Simulation summary

Sc6SnGe2Te3 (C2/m) was studied in hybrid DFT (HSE06), where its bandgap calculated with spin–orbit coupling (SOC) equals 0.00 eV. Within DFT (r2SCAN), orthorhombic MgZnO2 (Pna2_1) is found to have a slope of E_g(T) at 300 K from lattice expansion alone of -0.09 meV/K, a ΔE_g from zero-point lattice expansion of -36 meV and a band gap shift at 300 K due to zero-point and thermal lattice expansion of -48 meV. Within hybrid DFT (HSE06), C8H20N2O2S (C2/c) is found to have a calculated band-gap energy of 6.92 eV. Within r2SCAN with HSE06 band edges, Cd-site Dy in tetragonal tricadmium silicate (Cd3SiO5) (P4/nmm) (4d site at (0, 0, 0)) (remark: further charges may be stable; 4f levels left out) is found to have an E(+/0) - E_VBM of 2.50 eV and an E_CBM - E(+/0) of 0.02 eV. Within r2SCAN+rVV10, titanium disilicide (111) (Fddd)/monoclinic hafnium oxide (11-1) is found to have a closest atomic contact across the interface of 1.68 Å and an interface dipole Δ of 0.981 eV. tetragonal La4GaGe2 (I-42d) was studied in DFT (r2SCAN), where its absolute value of the nuclear quadrupole coupling constant of gallium equals 3.07 MHz, its highest ν_NQR(Ga) equals 1.53 MHz, its main component V_zz of the EFG tensor at Ge equals -3.12 ×10²¹ V/m², its Ge-site field-gradient asymmetry parameter equals 0.63, its absolute value of the nuclear quadrupole coupling constant of germanium equals 14.8 MHz and its highest ν_NQR(Ge) equals 2.38 MHz. Within r2SCAN+rVV10, CsBiBeTe3 (P21/m) is found to have a closest Be–Te contact distance of 2.45 Å, a closest Bi–Te contact distance of 2.99 Å and a closest Cs–Te contact distance of 3.82 Å. cubic Cu3Ga (Pm-3m) was studied in DFT (r2SCAN), where its crystallographic density D_x equals 8.91 g cm⁻³, its cohesive energy equals 3.73 eV per atom and its DOS(E_F) equals 0.277 per eV per atom. Within r2SCAN+rVV10 shifted to the HSE06 gap, monoclinic potassium hexachlororuthenate(IV) (K2RuCl6) (C2/m) is found to have a calculated blueshift of the absorption onset from the bandgap of 1.16 eV, a photon energy at which the direct absorption coefficient reaches 10 μm⁻¹ of 3.07 eV, a linear absorption coefficient (direct transitions, 589 nm) of 0.54 per μm and a η_max of an ideal 0.5 μm thick solar cell (direct transitions only) of 8.6 %. Within r2SCAN+rVV10, Pm-3m Ti3AlN(110) on Pm-3n Mo3Ga(110) is found to have an interface separation energy of 5.67 J m-2, a closest atomic contact across the interface of 2.49 Å and a Φ(film) − Φ(substrate) of -0.536 eV. AgAl3As2Te2 (P-4m2) was studied in DFT (PBEsol) (remark: doubtful), where its static ε_r equals 11.4. Y12Ni6Te (Im-3) was studied in DFT (r2SCAN), where its unscreened Drude plasma frequency ħω_p equals 1.45 eV, its energy of the lowest-lying plasmon equals 12.87 eV, its percentage of solar radiation absorbed by an opaque slab equals 46 %, its T_vis of a 10 nm film equals 26 % and its mean interband ε″ (800–2500 nm) equals 36.